First-principles data

PdCuAu4 in C2/m, No. 12 by DFT (r2SCAN) (remark: elastically unstable) → density ρ 16.3 g/cc
CaLu2ZrS6 in C2/m, No. 12 by r²SCAN+rVV10 → density ρ 4.59 g/cc, E_compound − E_competing phases 13 meV per atom, E_coh per atom 5.79 eV atom⁻¹
Ti15NbS32 in R-3m, No. 166 by r²SCANh → density ρ 3.23 g/cc, E_compound − E_competing phases 21 meV per atom
Cu7Se4 in Pnma, No. 62 by DFT (r2SCAN) → density ρ 6.66 g/cc, E_compound − E_competing phases 33 meV per atom, E_coh per atom 3.54 eV atom⁻¹, DOS at the Fermi level 0.37 per eV per atom
YPtSbO6 in P312 by DFT (PBEsol) → density ρ 7.31 g/cc, E_compound − E_competing phases -3 meV per atom
Sr5C2Te in Cm, No. 8 by DFT (r2SCAN) → density ρ 3.23 g/cc, E_compound − E_competing phases 149 meV per atom, E_coh per atom 3.74 eV atom⁻¹, DOS at the Fermi level 0.10 per eV per atom
glassy 65.8HfO2·24.2Al2O3·9.9TiO2 by r²SCAN+rVV10 (remark: a learned potential made the glass) → density ρ 7.09 g/cc
MgCd2ZnTe4 in I-42m by DFT (r2SCAN) → density ρ 5.17 g/cc, E_compound − E_competing phases 9 meV per atom, E_coh per atom 2.48 eV atom⁻¹
glassy 62.1SiO2·24.2La2O3·13.7ZrO2 by r²SCAN+rVV10 (remark: a learned potential made the glass) → density ρ 4.45 g/cc
SnTaF6 in Fm-3m by DFT (r2SCAN) → density ρ 4.031 g/cc, mean NN distance 2.025 angstrom, unit-cell edge length a 8.800 angstrom
CaNbO3 in R3c by DFT (r2SCAN) → density ρ 4.84 g/cc
CaY2Au2AgIn3 in Imm2, No. 44 by DFT (r2SCAN) → density ρ 8.519 g/cc, mean NN distance 2.929 angstrom, unit-cell edge length a 7.802 angstrom, unit-cell parameter b 13.56 angstrom, cell length c 7.844 angstrom
Ca3RuO5 in Pbcm, No. 57 by DFT (r2SCAN) → density ρ 4.12 g/cc, E_compound − E_competing phases 146 meV per atom, E_coh per atom 5.41 eV atom⁻¹
Sc2O3 in C2/m, No. 12 by DFT (r2SCAN) → density ρ 3.81 g/cc, E_compound − E_competing phases 81 meV per atom, E_coh per atom 7.08 eV atom⁻¹; vs experiment: Sc2O3 (Ia-3): cohesive energy 7.07 eV per atom (heats of formation); Sc2O3 (cubic, Ia-3): density 3.864 g/cm³ (298 K)
ZrNbAl in P63/mmc by DFT (r2SCAN) → density ρ 6.228 g/cc, mean NN distance 2.788 angstrom, unit-cell edge length a 4.812 angstrom, cell length c 5.614 angstrom, mean bond length between the Zr site and its 11 nearest neighbours 2.966 angstrom
glassy 83TiO2·17PbO by r²SCAN+rVV10 (remark: a learned potential made the glass) → density ρ 4.90 g/cc
SrCaZr2N4 in P4mm by hybrid DFT (HSE06) → density ρ 4.629 g/cc, mean NN distance 2.142 angstrom, unit-cell edge length a 3.997 angstrom, cell length c 8.224 angstrom, mean bond length between the Zr site and its 5 nearest neighbours 2.125 angstrom
a-Co70Hf16B14 by DFT (r2SCAN) (remark: a learned potential made the glass) → density ρ 10.2 g/cc
CdGa4As4S in R3m, No. 160 by r²SCAN+rVV10 → density ρ 5.23 g/cc, E_compound − E_competing phases 7 meV per atom, E_coh per atom 3.38 eV atom⁻¹
Ca5Tm10H4O10F16 in P-3m1, No. 164 by DFT (PBEsol) → density ρ 7.00 g/cc, E_compound − E_competing phases 42 meV per atom
LaTh4As5 in C2/m, No. 12 by DFT (r2SCAN) → density ρ 8.68 g/cc, E_compound − E_competing phases 2 meV per atom, E_coh per atom 5.85 eV atom⁻¹, DOS at the Fermi level 0.57 per eV per atom
glassy Ge35Sb35Se30 by r²SCAN+rVV10 (remark: a learned potential made the glass) → density ρ 5.393 g/cc, Young's modulus 36.191 GPa, mean coordination number (MCN) 3.167, mean bond distance 2.621 angstrom, ΔE_form -0.004 eV atom⁻¹
LiFeRh2 in Fm-3m, No. 225 by DFT (r2SCAN) → density ρ 8.84 g/cc, E_compound − E_competing phases 40 meV per atom, E_coh per atom 4.48 eV atom⁻¹, DOS at the Fermi level 0.46 per eV per atom
Sc4RuPd2Zn in R-3m by DFT (r2SCAN) → density ρ 6.595 g/cc, mean NN distance 2.778 angstrom, unit-cell edge length a 4.624 angstrom, cell length c 22.81 angstrom, mean bond length between the Ru site and its 8 nearest neighbours 2.795 angstrom
Y3C5 in P4/mmm, No. 123 by DFT (r2SCAN) → density ρ 4.53 g/cc
MgSnO3 in R3c by r²SCAN+rVV10 → density ρ 5.75 g/cc, E_compound − E_competing phases 0 meV per atom, E_coh per atom 5.15 eV atom⁻¹
K16Cd8OTe15 in Pmn21 by r²SCAN+rVV10 → density ρ 3.94 g/cc, E_compound − E_competing phases 25 meV per atom, E_coh per atom 2.68 eV atom⁻¹
Hf3GeC2 in P63/mmc, No. 194 by DFT (r2SCAN) → density ρ 11.87 g/cc, E_compound − E_competing phases -8 meV per atom, E_coh per atom 7.35 eV atom⁻¹, DOS at the Fermi level 0.25 per eV per atom
scheelite-type SrWO4 by DFT (r2SCAN) → density ρ 6.33 g/cc, E_compound − E_competing phases -122 meV per atom, E_coh per atom 6.41 eV atom⁻¹; vs experiment: density 6.35 g/cm³ (scheelite, calculated from X-ray cell)
In32As24P8Cl in Imm2, No. 44, no spin by r²SCAN+rVV10 → density ρ 5.37 g/cc, E_coh per atom 3.22 eV atom⁻¹, DOS at the Fermi level 0.161 per eV per atom
Sr2Pt4Ga3Bi in P-4m2, No. 115 by DFT (r2SCAN) → density ρ 10.8 g/cc
glassy 34.2Nb2O5·65.8TiO2 by r²SCAN+rVV10 (remark: a learned potential made the glass) → density ρ 4.252 g/cc, Young's modulus 91.670 GPa, mean number of nearest neighbours around a cation 5.590, mean bond distance 1.945 angstrom, ΔE_form -3.044 eV atom⁻¹